First-principles data

monoclinic Y2Se3 (yttrium sesquiselenide) (No. 15) by PBEsol → volume of the unit cell 556.0 Å³, number of atoms in the cell 20